Simulation summary

Q: What does r²SCAN give for LaAu3Al2 (P6/mmm)?
A: The volume of the conventional unit cell is 120.3 Å³, the number of formula units Z is 1 and the volume per atom is 20.05 Å³.

Task: estimate the OFR2 result for Hf2AlN MAX phase.
Answer: volume of the conventional unit cell (8 atoms) 123.2 Å³

Q: What does PBEsol give for Nb4BSi (P4/mcc)?
A: The volume of the conventional unit cell (12 atoms) is 176.3 Å³ and the volume per atom is 14.69 Å³.

Q: What does PBE give for rock-salt LiCl (Fm-3m)?
A: The volume of the conventional unit cell is 136.5 Å³, the number of formula units Z is 4 and the volume per atom is 17.06 Å³.